{"compound": "Sr3RhO6", "space_group": "R-3", "method": "r2SCAN", "net spin moment [Bohr magnetons per atom]": 0.0}
{"compound": "LaY3Au4", "space_group": "R-3m", "method": "r2SCAN", "spectral width of the hyperbolic regime [eV]": 0.00, "mean imaginary part of the interband dielectric function from 800 to 2500 nm": 33}
{"compound": "Rb2LaHgF8", "space_group": "P-1", "method": "r2SCAN", "me* [m0]": 30.00}
{"compound": "Tl2SrCaCl6", "space_group": "R3", "method": "r2SCAN+rVV10", "distance to the convex hull [meV/atom]": 47, "cohesive energy [eV/atom]": 3.85, "crystal density [g/cm^3]": 4.02, "SOC-corrected formation energy [eV/atom]": -2.138}
{"compound": "BeO", "space_group": "Pm-3n", "method": "r2SCAN shifted to the HSE06 gap", "n∞": 1.59, "high-frequency relative permittivity": 2.51, "optical constant n at 589 nm": 1.59, "νd": 96, "E_onset (direct absorption, α = 1/μm) [eV]": 7.13, "calculated absorption onset energy minus bandgap [eV]": 0.05, "lab value": "BeO (hexagonal, P63mc): refractive index = 1.72 (at 589 nm); BeO (wurtzite, P63mc): electronic permittivity = 2.95"}
{"compound": "L12 TaCo3", "space_group": "Pm-3m", "system": "Al substituting for Co, 1 in 24", "method": "r2SCAN+rVV10", "density of electronic states g(E) within roughly 0.4 eV on either side of the Fermi level [states/eV per atom]": 0.744}
{"compound": "CsSmMnSe3", "space_group": "Cmcm", "system": "at 600 K", "method": "r2SCAN+rVV10", "intragranular κ_lat along the a axis (grain size 100 nm) [W/m-K]": 0.93, "phonon thermal conductivity in the b direction inside one 100 nm grain [W/m-K]": 0.28, "c-axis lattice thermal conductivity of a single 100 nm grain [W/m-K]": 0.60}
{"compound": "amorphous Zr43Ta37Hf13Si7 oxide", "method": "r2SCAN+rVV10", "remark": "a learned potential made the glass", "electronic dielectric constant": 4.30, "total static dielectric constant": 20.0}
{"compound": "CsVO(PO4)", "space_group": "P212121", "method": "r2SCAN+SOC", "spin magnetisation [T]": 0.08}
{"compound": "BaLaCuS3", "space_group": "P21/m", "system": "(010) slab, 8.1-Å-thick slab", "method": "HSE12s", "calculated band gap Eg [eV]": 2.6}
{"compound": "YbMgGe", "space_group": "Pnma", "method": "HSE06", "calculated band gap Eg [eV]": 0.0}
{"compound": "MgPSe3/ZrSeS vdW heterojunction", "method": "r2SCAN+rVV10 with HSE06 band edges", "remark": "this method failed a lab check: barrier for holes", "valence band offset ΔEv (positive if lower in MgPSe3) [eV]": 0.368}
{"compound": "MgRhGe4", "space_group": "I4/mcm", "method": "r2SCAN", "principal component of the electric field gradient at the germanium site [×10²¹ V/m²]": -3.08, "ηQ(Ge)": 0.99, "magnitude of the Ge quadrupole coupling constant [MHz]": 14.6, "highest NQR transition frequency for Ge [MHz]": 2.22}
{"compound": "half-Heusler MgCuBi", "system": "conduction electrons", "method": "HSE06+SOC", "thermoelectric power (TEP) at 900 K with doping of 1e+18 per cubic centimetre [μV/K]": -8, "thermoelectric power (TEP) at 900 K with doping of 1e+19 per cubic centimetre [μV/K]": -8, "thermoelectric power (TEP) at 900 K with doping of 1e+20 per cubic centimetre [μV/K]": -8, "thermoelectric power (TEP) at 900 K with doping of 1e+21 per cubic centimetre [μV/K]": -14}
{"compound": "SbB3N3Br3", "space_group": "Pmn21", "method": "r2SCAN+rVV10", "average volume per atom [A^3/atom]": 21}
{"compound": "TaMoCo5Pt", "space_group": "C2", "method": "PET-OMat-S (machine-learned potential)", "average volume per atom [A^3/atom]": 12}
{"compound": "tetrarooseveltite (bismuth arsenate)", "method": "r2SCAN", "calculated band gap Eg [eV]": 3.5}
{"compound": "Ba2CaOsO6", "space_group": "Fm-3m", "system": "(100) slab, CaOsO4-terminated, with O beneath", "method": "r2SCAN", "E_vac − EF [eV]": 3.8}
{"compound": "Cs2KGaSb2", "space_group": "Ibam", "method": "r2SCAN+rVV10", "distance to the convex hull [meV/atom]": 1, "cohesive energy [eV/atom]": 2.43, "crystal density [g/cm^3]": 4.27, "SOC-corrected formation energy [eV/atom]": -0.585}
{"compound": "dichromium phosphide (Cr2P)", "space_group": "P-62m", "method": "r2SCAN", "bulk modulus B0 [GPa]": 106}
{"compound": "C9H16ClCuNO8", "space_group": "P-1", "method": "r2SCAN+rVV10", "Js [T]": 0.034}
{"compound": "Sr2MgCl6", "space_group": "P21/c", "method": "r2SCAN+rVV10", "magnitude of the Mg quadrupole coupling constant [MHz]": 3.19, "highest NQR transition frequency for Mg [MHz]": 0.848}
{"compound": "LaNi2SbN", "space_group": "Cmcm", "method": "r2SCAN", "remark": "metallic, and in good metals electrons carry most of the heat", "K/μ": 2.34, "longitudinal sound velocity [km s⁻¹]": 4.99, "shear sound velocity [km s⁻¹]": 2.61, "average elastic wave velocity vm [km s⁻¹]": 2.92, "Debye temp. [K]": 343, "amorphous limit of the lattice thermal conductivity [W/m-K]": 0.88}
{"compound": "Cd3Se2S", "space_group": "Cc", "system": "p-type carriers", "method": "r2SCAN+SOC", "thermoelectric power (TEP) at 300 K with doping of 1e+18 per cubic centimetre [μV/K]": 521, "thermoelectric power (TEP) at 300 K with doping of 1e+19 per cubic centimetre [μV/K]": 326, "thermoelectric power (TEP) at 300 K with doping of 1e+20 per cubic centimetre [μV/K]": 152, "thermoelectric power (TEP) at 300 K with doping of 1e+21 per cubic centimetre [μV/K]": 57}
{"compound": "Ca3SnS4", "space_group": "P4/mmm", "method": "r2SCAN", "remark": "has imaginary modes", "lowest phonon frequency ω_min (imaginary shown as negative) [cm⁻¹]": -112, "phonon cut-off frequency ν_max [cm⁻¹]": 329, "highest zone-center longitudinal optical phonon frequency [cm⁻¹]": 329}
{"compound": "Ag2Zn(SCN)4", "space_group": "C2/c", "method": "r2SCAN", "Froehlich coupling parameter of the electron polaron": 3.08, "e⁻ polaron binding energy [meV]": 72, "polaronic electron mass [m0]": 3.0, "hole Fröhlich parameter αh": 5.48, "hole polaron binding energy [meV]": 126, "effective LO phonon energy ħω_LO [meV]": 21}
{"compound": "CaTiCl6", "space_group": "R-3", "method": "r2SCAN+U+rVV10", "formation energy from the elements [eV/atom]": -2.1}
{"compound": "Cu2CdSiSe4", "space_group": "Pmn21", "method": "mBEEF", "calculated band gap Eg [eV]": 0.9}
{"compound": "As3Cl14Br", "space_group": "I4/m", "method": "r2SCAN", "average volume per atom [A^3/atom]": 28}
{"compound": "C4H6FKN2O6S", "space_group": "P-1", "system": "p-type carriers", "method": "HSE06+SOC", "remark": "The holes are so heavy that they may hop rather than move in bands, which the calculation assumes", "thermoelectric power (TEP) at 300 K with doping of 1e+18 per cubic centimetre [μV/K]": 731, "thermoelectric power (TEP) at 300 K with doping of 1e+19 per cubic centimetre [μV/K]": 532, "thermoelectric power (TEP) at 300 K with doping of 1e+20 per cubic centimetre [μV/K]": 333, "thermoelectric power (TEP) at 300 K with doping of 1e+21 per cubic centimetre [μV/K]": 127}
{"compound": "BiSc2TeO8", "space_group": "Cmmm", "method": "r2SCAN", "average volume per atom [A^3/atom]": 13}
{"compound": "BaAgBiSe3", "space_group": "P21/m", "method": "MACE-MPA-0+D3(BJ) (machine-learned potential)", "formation energy from the elements [eV/atom]": -0.9}